tetragonal GaIr2Fe4Ge (space group P-4m2, tetragonal) by DFT (PBEsol) → density of states within about 0.4 eV of the Fermi level 0.627 states/eV per atom, spin polarisation near the Fermi level -16.55 %, largest spin moment on one atom 2.816 μB
trigonal Ga3PdRh2Sc3 (space group P31m, trigonal) by vdW-DF3-opt2 → density of states within about 0.4 eV of the Fermi level 0.676 states/eV per atom
monoclinic CrMoNb2N4 (space group Pm, monoclinic), V_N^0 (next to 3 Mo and 3 Nb), 32-atom simulation cell by r2SCAN+rVV10 → density of states within about 0.4 eV of the Fermi level 0.313 states/eV per atom, net spin moment of the cell 0.090 μB, largest spin moment on one atom 2.374 μB
triclinic C12H16Cl2AuN4O2 (space group P-1, triclinic), (001) biaxial strain, ε∥ = +1.6%, ε⊥ = 0 by r2SCAN meta-GGA (remark: doubtful: the average over energy may be far from the value at the Fermi level itself, and can even change the other way) → density of states within about 0.4 eV of the Fermi level 0.074 states/eV per atom
tetragonal Al5W2Ti (space group P4/mmm, tetragonal), Al_Ti^0, 32-atom simulation cell by N12 → density of states within about 0.4 eV of the Fermi level 0.593 states/eV per atom
ZrTiPd (space group Cmcm) by DFT-LDA → density of states within about 0.4 eV of the Fermi level 0.810 states/eV per atom
hexagonal Ga2Pd3Ba (space group P6/mmm, hexagonal) by HSE06 hybrid DFT → density of states within about 0.4 eV of the Fermi level 0.238 states/eV per atom
triclinic NbTa3Ti4C8 (space group P-1, triclinic), S_C (site 4 of 4), on 1 of 16 sublattice sites by r2SCAN+rVV10 → density of states within about 0.4 eV of the Fermi level 0.313 states/eV per atom